At the DFT-r2SCAN level, the 99Ru Mössbauer effect in rhombohedral Ir6RuLa12 (R-3) shows a ruthenium isomer shift referenced to metallic ruthenium of 0.41 mm/s, a quadrupole coupling eQV_zz at the Ru site of -0.44 mm/s, a Vzz at the Ru nucleus of -5.66 ×10²¹ V/m² and an asymmetry parameter of the electric field gradient at Ru of 0.00. At the DFT-r2SCAN level, the 99Ru Mössbauer effect in tetragonal RuAc2KO5 (P4/mbm) shows a ruthenium isomer shift referenced to metallic ruthenium of 0.07 mm/s, a quadrupole coupling eQV_zz at the Ru site of 1.12 mm/s, a Vzz at the Ru nucleus of 14.5 ×10²¹ V/m² and an asymmetry parameter of the electric field gradient at Ru of 0.21. At the DFT-r2SCAN level, the 99Ru Mössbauer spectrum of Mg2Ru2Ge (P4/mbm) shows a ruthenium isomer shift referenced to metallic ruthenium of -0.31 mm/s, a quadrupole coupling eQV_zz at the Ru site of 0.22 mm/s, a Vzz at the Ru nucleus of 2.88 ×10²¹ V/m² and an asymmetry parameter of the electric field gradient at Ru of 0.96. According to DFT-r2SCAN, the 99Ru Mössbauer effect in tetragonal PdRuSrGe2 (I-4m2) has a ruthenium isomer shift referenced to metallic ruthenium of -0.53 mm/s, a quadrupole coupling eQV_zz at the Ru site of -0.24 mm/s, a Vzz at the Ru nucleus of -3.12 ×10²¹ V/m² and an asymmetry parameter of the electric field gradient at Ru of 0.00. At the DFT-r2SCAN level, the 99Ru Mössbauer spectrum of CaRuO3 (R-3) shows a ruthenium isomer shift referenced to metallic ruthenium of -0.27 mm/s, a quadrupole coupling eQV_zz at the Ru site of -1.35 mm/s, a Vzz at the Ru nucleus of -17.4 ×10²¹ V/m² and an asymmetry parameter of the electric field gradient at Ru of 0.00. At the DFT-r2SCAN level, the 99Ru Mössbauer effect in tetragonal Ru2WSc (P4/mmm) shows a ruthenium isomer shift referenced to metallic ruthenium of -0.05 mm/s, a quadrupole coupling eQV_zz at the Ru site of 0.32 mm/s, a Vzz at the Ru nucleus of 4.16 ×10²¹ V/m² and an asymmetry parameter of the electric field gradient at Ru of 0.00.